Formula, Space group, System, Theory, Remark, Result, measured
GaCu3F8, "C2, #5", -, r²SCAN, -, E_hull 92 meV per atom; cohesion energy 3.82 eV atom⁻¹; electronic density of states at the Fermi level N(E_F) 0.23 per eV per atom; bare Sommerfeld coefficient 6.5 mJ/(mol K²); crystal density 4.43 g cm⁻³, -
Co4Pt4Ge, "I4/mmm, #139", -, PBEsol+DMFT, -, coefficient of the T-linear term in the electronic heat capacity 137.88 mJ/(mol K²), -
C14 Al2Hf, "P6_3/mmc, #194", -, r²SCAN, -, E_hull 0.0 meV per atom; cohesion energy 5.03 eV atom⁻¹; electronic density of states at the Fermi level N(E_F) 0.28 per eV per atom; bare Sommerfeld coefficient 2.01 mJ/(mol K²); crystal density 7.53 g cm⁻³; formation energy E_f calculated with spin–orbit coupling (SOC) -0.513 eV atom⁻¹, density = 7.532 g/cm³ (X-ray)
iron (Fe), "Fm-3m, #225", -, r²SCAN, "doubtful: differences from other cells or methods may come from unequal k-meshes, smearings or other settings", entropy (298.15 K) 26.66 J/(mol K), "Fe (α cubic, Im-3m): standard entropy = 27 J/(mol K)"
Ni4ZnO5, "C2/m, #12", -, "r²SCAN+U, quasi-harmonic to first order, at constant pressure, with the electrons' part, if any", -, C_p(300 K) from r2SCAN+U 208 J/(mol K), -
AlN, R3m, -, r²SCAN, -, molar heat capacity at constant volume at 50 K 0.8 J/(mol K); molar heat capacity at constant volume at 100 K 5.4 J/(mol K); molar heat capacity at constant volume at 200 K 19.0 J/(mol K); molar heat capacity at constant volume at 298 K 29.6 J/(mol K); molar heat capacity at constant volume at 600 K 43.0 J/(mol K); molar heat capacity at constant volume at 1000 K 47.2 J/(mol K), "AlN (wurtzite, P63mc): heat capacity = 30.1 J/(mol K) (298 K)"
Pd4ScSr2Sb3, "P-4m2, #115", -, r²SCAN, -, E_hull 81 meV per atom; cohesion energy 4.08 eV atom⁻¹; electronic density of states at the Fermi level N(E_F) 0.61 per eV per atom; bare Sommerfeld coefficient 14.4 mJ/(mol K²); crystal density 7.29 g cm⁻³; formation energy E_f calculated with spin–orbit coupling (SOC) -0.905 eV atom⁻¹, -
LuAlB2O6, "R-3, #148", -, "r²SCAN, harmonic", -, "upper-to-lower edge frequency ratio of the lowest phonon band gap (r2SCAN, 1 if no gap) 1.11; zero-point energy E_ZP from r2SCAN phonons 104.0 meV per atom; S_vib(298 K, r2SCAN) 134 J/(mol K)", -
Ni2LaAsP, "P4/nmm, #129", -, r²SCAN, -, E_hull 70 meV per atom; cohesion energy 4.88 eV atom⁻¹; electronic density of states at the Fermi level N(E_F) 0.37 per eV per atom; bare Sommerfeld coefficient 4.40 mJ/(mol K²); crystal density 7.44 g cm⁻³, -
CuTiZr, -, "(110)-oriented film, roughly 9 Å in thickness, outermost Cu sites occupied by Li", PBEsol+DMFT, -, coefficient of the T-linear term in the electronic heat capacity 13.092 mJ/(mol K²), -
gamma titanium aluminide (TiAl), -, -, r²SCAN+DMFT at 600 K with a fixed double counting, -, "minimum of the magnetic-ion character at the VBM and at the CBM (DMFT, 0 if gapless or if the gap is set by a wide band) 0.00 %; electronic heat capacity coefficient by DMFT 4.78 mJ/(mol K²)", -
TaNi5Cu2, I4/mmm, -, "r²SCAN, harmonic", -, "upper-to-lower edge frequency ratio of the lowest phonon band gap (r2SCAN, 1 if no gap) 1; zero-point energy E_ZP from r2SCAN phonons 35.0 meV per atom; S_vib(298 K, r2SCAN) 236.0 J/(mol K)", -
NiIr3, "P4/mmm, #123", -, PBEsol+DMFT, -, coefficient of the T-linear term in the electronic heat capacity 10.744 mJ/(mol K²), -
Ru3Mn5, "Cmmm, #65", -, r²SCAN, -, E_hull 2 meV per atom; cohesion energy 4.51 eV atom⁻¹; electronic density of states at the Fermi level N(E_F) 0.61 per eV per atom; bare Sommerfeld coefficient 11.52 mJ/(mol K²); crystal density 8.87 g cm⁻³, -
CaNaAsO4, "Pnma, #62", -, r²SCAN, -, S_vib(50 K) 8.4 J/(mol K); S_vib(100 K) 35.7 J/(mol K); S_vib(200 K) 95.2 J/(mol K); S_vib(298 K) 143.5 J/(mol K); S_vib(600 K) 247.1 J/(mol K); S_vib(1000 K) 331.8 J/(mol K), -
amorphous Al70Mg24Y6 oxide, -, -, r²SCAN+rVV10, a learned potential made the glass, lattice vibrational entropy at 300 K 1.71 k_B per atom; zero-point vibrational energy (ZPVE) 85.7 meV per atom, -
InV2, "I4/mmm, #139", -, PET-OMAD-S (machine-learned potential), -, lowest zone-centre optic mode frequency (negative when imaginary) 158.0 1/cm; mean linear thermal expansivity at 300 K 8.835 ppm/K; Grüneisen constant γ at 300 K 1.454; C_p at 300 K 70.65 J/(mol K); entropy (298.15 K) 91.35 J/(mol K), -
Mn4OF6, "P4_2/nmc, #137", -, r²SCAN+U, -, molar heat capacity at constant volume at 50 K 43 J/(mol K); molar heat capacity at constant volume at 100 K 122 J/(mol K); molar heat capacity at constant volume at 200 K 208 J/(mol K); molar heat capacity at constant volume at 298 K 239 J/(mol K); molar heat capacity at constant volume at 600 K 265 J/(mol K); molar heat capacity at constant volume at 1000 K 271 J/(mol K), -
InSc4YN6, "P-3m1, #164", -, PET-OMAD-S (machine-learned potential), -, lowest zone-centre optic mode frequency (negative when imaginary) 84.35 1/cm; mean linear thermal expansivity at 300 K 9.570 ppm/K; Grüneisen constant γ at 300 K 1.981; C_p at 300 K 241.4 J/(mol K); entropy (298.15 K) 227.3 J/(mol K), -
BiScO4, "Cmmm, #65", -, PET-OMAD-S (machine-learned potential), -, lowest zone-centre optic mode frequency (negative when imaginary) 80.16 1/cm; mean linear thermal expansivity at 300 K 4.677 ppm/K; Grüneisen constant γ at 300 K 0.823; C_p at 300 K 118.98 J/(mol K); entropy (298.15 K) 123.66 J/(mol K), -
In3Te2Se, "I4/mmm, #139", -, r²SCAN+rVV10, -, S_vib(50 K) 60.0 J/(mol K); S_vib(100 K) 139.2 J/(mol K); S_vib(200 K) 235.8 J/(mol K); S_vib(298 K) 294.0 J/(mol K); S_vib(600 K) 397.8 J/(mol K); S_vib(1000 K) 474.0 J/(mol K), -
Zr6C4P, Cmcm, -, r²SCAN, -, E_hull 0.0 meV per atom; cohesion energy 7.28 eV atom⁻¹; electronic density of states at the Fermi level N(E_F) 0.18 per eV per atom; bare Sommerfeld coefficient 4.7 mJ/(mol K²); crystal density 6.36 g cm⁻³, -
IrEu2CaO6, "P2_1/c, #14", -, r²SCAN, -, E_hull 14 meV per atom; cohesion energy 5.58 eV atom⁻¹; electronic density of states at the Fermi level N(E_F) 0.70 per eV per atom; bare Sommerfeld coefficient 16.4 mJ/(mol K²); crystal density 7.96 g cm⁻³; formation energy E_f calculated with spin–orbit coupling (SOC) -2.540 eV atom⁻¹, -
gold(II) sulfate (AuSO4), "P-1, #2", -, r²SCAN+rVV10, -, S_vib(50 K) 21.0 J/(mol K); S_vib(100 K) 46.8 J/(mol K); S_vib(200 K) 90.6 J/(mol K); S_vib(298 K) 126.6 J/(mol K); S_vib(600 K) 207.0 J/(mol K); S_vib(1000 K) 276.6 J/(mol K), -